Calculated properties

SevenNet-l3i5 (machine-learned potential) gives SiGe [Imm2, no. 44] a cell volume V of 439.4 Å³ and a number of formula units Z of 10. MACE-MPA-0+D3(BJ) (machine-learned potential) predicts that Au2ClI [P4mm] has a cell volume V (4 atoms) of 100.6 Å³. r²SCAN+rVV10 predicts that TaOsNiTe2 [P2_1, no. 4] has a cell volume V of 411.0 Å³, a number of atoms in the cell of 20 and a volume per atom of 20.55 Å³. r2SCAN predicts that Ag [Fm-3m] has a cell volume V (4 atoms) of 69.23 Å³ and a volume per atom of 17.31 Å³. PBE gives Ga2PdAu [Fm-3m, no. 225] a cell volume V of 260.0 Å³ and a number of formula units Z of 4. HSE06 predicts that CdO [Fm-3m, no. 225] has a cell volume V of 104.2 Å³, a number of formula units Z of 4 and a volume per atom of 13.02 Å³. HSE06 gives Y2Pt3Si [R-3m] a cell volume V (hexagonal axes, 18 atoms) of 322.3 Å³ and a volume per atom of 17.90 Å³. r2SCAN predicts that Ru4Nb3Ta [P4/mmm, no. 123] has a cell volume V of 126.8 Å³ and a number of atoms in the cell of 8. PBEsol predicts that CoRuSi4 [R-3m, no. 166] has a cell volume V (hexagonal axes, Z = 3) of 245.0 Å³. PET-OMat-S (machine-learned potential) predicts that NiOs3Sb3As5 [Pm, no. 6] has a cell volume V of 227.4 Å³, a number of formula units Z of 1 and a volume per atom of 18.95 Å³. HSE06 predicts that RuMo7 [Im-3m, no. 229] has a cell volume V of 242.5 Å³ and a number of atoms in the cell of 16. HSE06 gives Sr3LiAu2Sn3 [R32] a cell volume V (hexagonal axes, 27 atoms) of 736.4 Å³. PET-OMat-S (machine-learned potential) predicts that BaPdCuGa2 [P4/nmm] has a cell volume V (Z = 2) of 216.1 Å³ and a volume per atom of 21.61 Å³. OFR2 predicts that Bi2Hf3 [R-3m, no. 166] has a cell volume V (hexagonal axes, Z = 6) of 730.6 Å³ and a volume per atom of 24.35 Å³. r2SCAN gives Al2BaO4 [Pnma, no. 62] a cell volume V of 329.6 Å³, a number of atoms in the cell of 28 and a volume per atom of 11.77 Å³. r2SCAN gives TiZr2Hf2C3N2 [C2/m, no. 12] a cell volume V (Z = 2) of 239.0 Å³. PET-OMAD-S (machine-learned potential) predicts that beta-LiAsSe2 has a cell volume V (16 atoms) of 334.5 Å³ and a volume per atom of 20.91 Å³. PBEsol gives Sn5S3Te2 [C2/m, no. 12] a cell volume V of 528.7 Å³ and a number of formula units Z of 2. PBEsol predicts that Ca8Mg6AlCd [Cmmm] has a cell volume V (32 atoms) of 921.9 Å³. PET-OMat-S+D3(BJ) (machine-learned potential) gives HgCd4Te3Se2 [Imm2, no. 44] a cell volume V (20 atoms) of 646.5 Å³ and a volume per atom of 32.32 Å³. PBEsol predicts that chalcopyrite-type NaPN2 has a cell volume V (Z = 4) of 173.6 Å³ and a volume per atom of 10.85 Å³. r2SCAN predicts that Al2NbLi5 [R-3m, no. 166] has a cell volume V (hexagonal axes) of 376.6 Å³ and a number of atoms in the cell of 24. PET-OMAD-S (machine-learned potential) predicts that CuKO2 [Cmcm, no. 63] has a cell volume V of 275.8 Å³ and a number of formula units Z of 4. r2SCAN gives Ta3HfC2 [P3m1, no. 156] a cell volume V of 85.98 Å³ and a number of formula units Z of 1.